Computed values

FeSr3N3 in P6_3/m, at 300 K | DFT-r2SCAN | cutoff frequency for 50% of the phonon heat transport in 100 nm grains: 68 cm-1 | cutoff frequency for 90% of the phonon heat transport in 100 nm grains: 135 cm-1
Ba2Ge2Se5 in Pnma, at 600 K | r2SCAN+rVV10 | cutoff frequency for 50% of the phonon heat transport in 100 nm grains: 27 cm-1 | cutoff frequency for 90% of the phonon heat transport in 100 nm grains: 69 cm-1
SnMgNa2 in P6_3/mmc, at 300 K | DFT-r2SCAN | cutoff frequency for 50% of the phonon heat transport in 100 nm grains: 59 cm-1 | cutoff frequency for 90% of the phonon heat transport in 100 nm grains: 120 cm-1
RuLuBa2O6 in Fm-3m, at 300 K | DFT-r2SCAN | cutoff frequency for 50% of the phonon heat transport in 100 nm grains: 125 cm-1 | cutoff frequency for 90% of the phonon heat transport in 100 nm grains: 216 cm-1
β-AlLi5O4, at 300 K | DFT-r2SCAN | cutoff frequency for 50% of the phonon heat transport in 100 nm grains: 129 cm-1 | cutoff frequency for 90% of the phonon heat transport in 100 nm grains: 300 cm-1
SnBi2SrS6 in R3, at 300 K | r2SCAN+rVV10 | cutoff frequency for 50% of the phonon heat transport in 100 nm grains: 35 cm-1 | cutoff frequency for 90% of the phonon heat transport in 100 nm grains: 109 cm-1
HfCrAgS4 in Imma, at 600 K | DFT-r2SCAN | cutoff frequency for 50% of the phonon heat transport in 100 nm grains: 42 cm-1 | cutoff frequency for 90% of the phonon heat transport in 100 nm grains: 191 cm-1
SnMgCaO4 in Imma, at 600 K | DFT-r2SCAN | cutoff frequency for 50% of the phonon heat transport in 100 nm grains: 82 cm-1 | cutoff frequency for 90% of the phonon heat transport in 100 nm grains: 263 cm-1
anatase HfO2, at 300 K | DFT-r2SCAN | cutoff frequency for 50% of the phonon heat transport in 100 nm grains: 99 cm-1 | cutoff frequency for 90% of the phonon heat transport in 100 nm grains: 297 cm-1
In4MnCuS8 in R3m, at 600 K | DFT-r2SCAN | cutoff frequency for 50% of the phonon heat transport in 100 nm grains: 43 cm-1 | cutoff frequency for 90% of the phonon heat transport in 100 nm grains: 116 cm-1
WMoSe2S2 in P-3m1, at 600 K | r2SCAN+rVV10 | cutoff frequency for 50% of the phonon heat transport in 100 nm grains: 102 cm-1 | cutoff frequency for 90% of the phonon heat transport in 100 nm grains: 142 cm-1
Cr3ScMg2Se8 in R-3m, at 300 K | DFT-r2SCAN | cutoff frequency for 50% of the phonon heat transport in 100 nm grains: 58 cm-1 | cutoff frequency for 90% of the phonon heat transport in 100 nm grains: 129 cm-1
GaAgSiS4 in I-4, at 300 K | DFT-r2SCAN | cutoff frequency for 50% of the phonon heat transport in 100 nm grains: 44 cm-1 | cutoff frequency for 90% of the phonon heat transport in 100 nm grains: 113 cm-1
CrNdOS2 in C2/m, at 300 K | DFT-r2SCAN | cutoff frequency for 50% of the phonon heat transport in 100 nm grains: 101 cm-1 | cutoff frequency for 90% of the phonon heat transport in 100 nm grains: 262 cm-1
LaInAs2O8 in I-4, at 300 K | DFT-r2SCAN | cutoff frequency for 50% of the phonon heat transport in 100 nm grains: 77 cm-1 | cutoff frequency for 90% of the phonon heat transport in 100 nm grains: 335 cm-1
RbInSe2O8 in R-3, at 300 K | DFT-r2SCAN | cutoff frequency for 90% of the phonon heat transport in 100 nm grains: 176 cm-1